Computed values

With r2SCAN, we obtain for HgMn(SeCN)4 (I-4) a net magnetic moment of 0.00 μB per formula unit.

Calculations on BaPdHf7O16 (P1) with r2SCAN0 (remark: the magnetic order is undecided) yield a net magnetic moment of 2.0 μB per formula unit.

With HISS, we obtain for Bi2CuO4 (P4/ncc) (remark: not the ground state) a net magnetic moment of 1.00 μB per formula unit.

Calculations on CaTaCu2As3 (C2) with r2SCAN yield a net magnetic moment of 0.00 μB per formula unit.

With r2SCAN, we obtain for ZrPt8 (I4/mmm) a net magnetic moment of 0.00 μB per formula unit.

With r2SCAN, we obtain for Mn3ZnC (Pm-3m) (remark: the magnetic order is undecided) a net magnetic moment of 9.94 μB per formula unit.

Calculations on Ca2FeRh4C4 (Fmmm) with PBE yield a net magnetic moment of 0.45 μB per formula unit.

Calculations on ScTi2Se4 (Cmmm) with r2SCAN yield a net magnetic moment of 0.00 μB per formula unit.

Calculations on Ag5Mn4Ga5CrTe15 (Cm) with r2SCAN (remark: the magnetic order is undecided) yield a net magnetic moment of 4.00 μB per formula unit.

Calculations on AuInHfF6 (Fmmm) with r2SCAN yield a net magnetic moment of 0.00 μB per formula unit.

With r2SCAN, we obtain for L12 Fe3Pt a net magnetic moment of 9.4 μB per formula unit.

With HSE06, we obtain for CuAuSnTe3 (Cc) a net magnetic moment of 0.00 μB per formula unit.

With r2SCAN, we obtain for Na2Ni2C12O12·2H2O (P21/c) (remark: the magnetic order is undecided) a net magnetic moment of 2.00 μB per formula unit.

With PBEsol, we obtain for SrIrRhO6 (P-31c) (remark: other calculations of this phase find no net moment) a net magnetic moment of 1.83 μB per formula unit.

Calculations on Rb3RhO4 (I4/mmm) with r2SCAN (remark: other calculations of this phase find no net moment) yield a net magnetic moment of 2.0 μB per formula unit.

With HSE06, we obtain for BeRh2O4 (Pnma) a net magnetic moment of 0.00 μB per formula unit.

Calculations on YbSb2O4Cl (Pnc2) with r2SCAN (remark: the magnetic order is undecided) yield a net magnetic moment of 1.00 μB per formula unit.

With r2SCAN, we obtain for Fe4CoNi (C2/m) a net magnetic moment of 14.1 μB per formula unit.

With r2SCAN+U, we obtain for Sr2FeOsO6 (P4/mmm) a net magnetic moment of 0.00 μB per formula unit.

With r2SCAN, we obtain for K3Ba2F8 (Cmmm) a net magnetic moment of 1.00 μB per formula unit.

Calculations on SrNb2 (P21/m) with r2SCAN yield a net magnetic moment of 0.05 μB per formula unit.

With r2SCAN+rVV10, we obtain for GeOF2 (P21/c) a net magnetic moment of 0.00 μB per formula unit.

With rev-vdW-DF2, we obtain for GeS2 (P42/nmc) a net magnetic moment of 0.00 μB per formula unit.

With PBEsol, we obtain for Co2Cu2Al (I4/mmm) (remark: another spin order may be lower) a net magnetic moment of 1.27 μB per formula unit.